Computed values

Compound; Space group; System; Functional; Density of states within about 0.2 eV of the Fermi energy [states/eV per atom]; Spin polarization around the Fermi energy [%]; Largest single-site spin moment (m_max) [Bohr magnetons]
orthorhombic Co3NiSiGe; Pmn2_1; (100)-oriented surface, 5.5 Å slab; SOGGA; 1.094; -47.31; 1.165